melt-quenched amorphous As17Ge50Se24Te9 / r2SCAN+rVV10 (remark: a learned potential made the glass; its conductivities tend to be high) / Cahill-Pohl minimum thermal conductivity at 300 K: 0.39 W/(m K) / Cahill-Pohl minimum thermal conductivity at high temperature: 0.41 W/(m K) / longitudinal speed of sound: 3.06 km/s / transverse speed of sound: 1.71 km/s
Li3Mg2IrO6 (space group C2/m) / r²SCAN / energy above hull: 12 meV/atom / cohesive energy: 4.78 eV/atom / density: 5.40 g/cm³ / formation energy with spin-orbit coupling: -2.096 eV/atom
Ba5Pt2In (space group I4/mcm) / r²SCAN / net spin moment (with spin-orbit coupling): 0.40 μB per formula unit
URuH6 (space group R-3m) / r²SCAN / effective density of valence states at 300 K: 3e+20 per cm³ / distance to the next valence band of its spin: 0.12 eV / distance to the valence top of the other spin: 0.93 eV
CaSnF6 (space group R-3) / r2SCAN+rVV10 / volume: 15.0 Å³ per atom
K3Ta2S11 (space group C2/c) / r2SCAN+rVV10 shifted to the HSE06 gap / refractive index at long wavelengths: 2.27 / electronic permittivity: 5.16 / refractive index at 589 nm: 2.43 / birefringence at long wavelengths: 0.111 / birefringence at 589 nm: 0.161 / onset of direct absorption at 1 per μm: 2.63 eV
Mg2GeSiN4 (space group Pc) / r²SCAN / density: 3.82 g/cm³ / energy above competing phases: 3 meV/atom / cohesive energy: 4.94 eV/atom
C5FeS5 (space group C2/c) / HSE12 / computed band gap: 3.06 eV
rhombohedral CaPdF6(01-12) covered by monoclinic niobium diantimonide (001) / r2SCAN+rVV10 (remark: this method failed a lab check: work of separation) / work of separation: 4.36 J/m²
YGaI (space group P-3m1) / r2SCAN+rVV10 / states at the Fermi level: 0.21 per eV per atom
rhombohedral trinickel diselenide (10-11) covered by fcc platinum(100) / r2SCAN+rVV10 / work of separation: 2.49 J/m² / shortest distance across: 2.38 Å / contact potential: 1.20 eV
Mg3AgGa2Al3 (space group P-62m) / HSE06 / computed band gap: 0.00 eV
ammineite (Cu(NH3)2Cl2) / r2SCAN+U+rVV10 / energy above hull: 35 meV/atom / density: 2.43 g/cm³; vs lab value: Cu(NH3)2Cl2 (phase not stated): density 2.32 g/cm³ (298 K)
β-Ga2O3, complex of a Be substitutional on Ga and a Li substitutional on Ga (Be_Ga–Li_Ga) / HSE06 (remark: the host may rearrange around Be_Ga–Li_Ga(+2); the host may rearrange around Be_Ga–Li_Ga(+1)) / transition level above valence band (+2/+1): 0.46 eV / transition level below conduction band (+2/+1): 3.73 eV
hexagonal magnesium diboride (10-11) covered by 413 MAX phase AlTi4N3(0001) / r2SCAN+rVV10 / work of separation: 4.07 J/m² / shortest distance across: 2.18 Å / contact potential: 1.32 eV
PtAuBi4 (space group P2_1/c) / r2SCAN+rVV10 / computed band gap: 0.00 eV
LiAuAl (space group P6_3/mmc) / r²SCAN / states at the Fermi level per eV per atom of its element (Au 5d): 0.070 / states at the Fermi level per eV per atom of its element (Al 3p): 0.45
ZrRuF8 (space group P-1), nonmagnetic calculation / r2SCAN+rVV10 / volume: 12.8 Å³ per atom
AgZnPS4 (space group Pna2_1), S vacancy (V_S), site at 0.17 0.95 0.85, multiplicity 4, Wyckoff letter a / r2SCAN with HSE06 band edges (remark: further charges may be stable) / zero phonon line (electron capture at charge +1): 2.56 eV / relaxation energy (electron capture at charge +1): 0.93 eV / mean phonon energy (electron capture at charge +1): 30 meV / classical barrier to nonradiative capture (electron capture at charge +1): 0.71 eV / emission peak if radiative (electron capture at charge +1): 1.63 eV / emission width at 300 K (electron capture at charge +1): 0.54 eV
Zn3Se2S (space group Cc), holes / HSE06 + SOC / Seebeck coefficient at 600 K (doping 1e+18 per cm³): 617 μV/K / Seebeck coefficient at 600 K (doping 1e+19 per cm³): 420 μV/K / Seebeck coefficient at 600 K (doping 1e+20 per cm³): 234 μV/K / Seebeck coefficient at 600 K (doping 1e+21 per cm³): 97 μV/K
Mg3MnRh4 (space group Pmmm) / r²SCAN / mean Bader basin volume (Mg): 5.1 Å³ / mean Bader basin volume (Mn): 10.9 Å³ / mean Bader basin volume (Rh): 22.4 Å³
spinel CdIn2O4 (space group Fd-3m), -1.2% biaxial strain in the (111) plane / HSE06 / lowest optical phonon at the zone centre (negative if imaginary): 84.75 cm⁻¹
melt-quenched amorphous Sn0.56Zn0.44O1.56 / r2SCAN+rVV10 (remark: a learned potential made the glass) / mean Born charge (O): -2.08 e / mean Born charge (Sn): 4.04 e / mean Born charge (Zn): 2.22 e
C10H15CuN3O4 (space group P-1) / r2SCAN+rVV10 / energy above hull: 162 meV/atom / cohesive energy: 4.65 eV/atom / density: 1.72 g/cm³